DFT results

CsLi2Br2Cl (Cmcm) by r2SCAN+rVV10 → closest Li–Cl contact distance 2.38 angstrom, closest Li–Br contact distance 2.45 angstrom, closest Cs–Br contact distance 3.70 angstrom
Y-Ni-Cu compound Y2NiCu3 (Pmm2) by r2SCAN → closest Ni–Cu contact distance 2.38 angstrom, first-neighbor distance r(Cu–Cu) 2.39 angstrom, closest Y–Ni contact distance 2.92 angstrom, closest Y–Cu contact distance 2.94 angstrom
thallium silver lanthanum chloride (TlAg2LaCl6) (R3) by r2SCAN+rVV10 → closest Ag–Cl contact distance 2.69 angstrom, closest La–Cl contact distance 2.81 angstrom, closest Tl–Cl contact distance 3.10 angstrom
La-Co-Bi compound La6Co2Bi (Immm) by r2SCAN → closest La–Co contact distance 2.54 angstrom, closest La–Bi contact distance 3.26 angstrom
C24H28B2N16O2Sr (P-1) by r2SCAN+rVV10 → closest O–H contact distance 0.99 angstrom, closest C–H contact distance 1.08 angstrom, closest C–N contact distance 1.32 angstrom, closest B–N contact distance 1.54 angstrom, closest Sr–O contact distance 2.47 angstrom
magnesium rhodium iridium oxide (MgRh2IrO6) (R3) by r2SCAN → closest Mg–O contact distance 2.00 angstrom, closest Ir–O contact distance 2.01 angstrom, closest Rh–O contact distance 2.04 angstrom
Ba2Cu3ScO6 (P4/mmm) by r2SCAN → closest Cu–O contact distance 1.80 angstrom, closest Sc–O contact distance 2.31 angstrom, closest Ba–O contact distance 2.73 angstrom
LiSc(CN2)2 (Pbcn) by r2SCAN → closest C–N contact distance 1.21 angstrom, closest Sc–N contact distance 2.17 angstrom, closest Li–N contact distance 2.21 angstrom
tantalum chromium gallium carbide (TaCr3Ga2C2) (P3m1) by r2SCAN → closest Cr–C contact distance 1.98 angstrom, closest Ta–C contact distance 2.19 angstrom, closest Cr–Ga contact distance 2.70 angstrom
C8H11Cl2N3O4 (P-1) by r2SCAN+rVV10 → closest H–N contact distance 1.02 angstrom, closest C–H contact distance 1.08 angstrom, closest C–O contact distance 1.25 angstrom, closest C–N contact distance 1.32 angstrom, closest C–Cl contact distance 1.78 angstrom
rubidium palladium hydride (Rb2PdH4) (P4_2/mnm) by r2SCAN → closest Pd–H contact distance 1.65 angstrom, closest Rb–H contact distance 2.98 angstrom
potassium chromium oxide (KCr3O8) (C2/m) by r2SCAN+U → closest Cr–O contact distance 1.60 angstrom, closest K–O contact distance 2.78 angstrom
Fr3CrF6 (Fm-3m) by r2SCAN+U → closest Cr–F contact distance 1.92 angstrom, closest Fr–F contact distance 2.87 angstrom
Mg-Ag-Au compound MgAg2Au6 (C2/m) by r2SCAN → first-neighbor distance r(Au–Au) 2.70 angstrom, closest Mg–Ag contact distance 2.78 angstrom
CuAuTe2Se2 (P2/c) by r2SCAN → closest Cu–Se contact distance 2.45 angstrom, closest Au–Se contact distance 2.55 angstrom, closest Te–Se contact distance 2.62 angstrom
Zr-Ru-Ga compound Zr6Ru7Ga16 (Fm-3m) by r2SCAN → closest Ru–Ga contact distance 2.53 angstrom, closest Zr–Ga contact distance 2.81 angstrom
SrScRh4 (F-43m) by r2SCAN → first-neighbor distance r(Rh–Rh) 2.64 angstrom, closest Sc–Rh contact distance 3.10 angstrom, closest Sr–Rh contact distance 3.11 angstrom
KCo(SeO4)2 (C2/m) by r2SCAN+U → closest Se–O contact distance 1.61 angstrom, closest K–O contact distance 2.81 angstrom
CrPd5Pt2 (Pbam) by r2SCAN → closest Cr–Pd contact distance 2.70 angstrom, closest Pd–Pt contact distance 2.71 angstrom
Sc-W-Mo compound ScW5Mo6 (Immm) by r2SCAN → closest W–Mo contact distance 2.70 angstrom, closest Sc–Mo contact distance 2.77 angstrom
Mg-Ti-Zn compound MgTi3Zn4 (Pmmm) by r2SCAN → closest Ti–Zn contact distance 2.71 angstrom, closest Mg–Zn contact distance 2.73 angstrom
thallium barium iodide (Tl2BaI4) (Cmmm) by r2SCAN+rVV10 → closest Ba–I contact distance 3.44 angstrom, closest Tl–I contact distance 3.47 angstrom
C14H18MgO6 (P2_1/c) by r2SCAN+rVV10 → closest H–C contact distance 1.08 angstrom, closest C–O contact distance 1.25 angstrom, first-neighbor distance r(C–C) 1.43 angstrom, closest Mg–O contact distance 2.04 angstrom
lanthanum nickel antimonide (La2NiSb2) (P6_3/mmc) by r2SCAN+rVV10 → closest Ni–Sb contact distance 2.58 angstrom, closest La–Sb contact distance 3.23 angstrom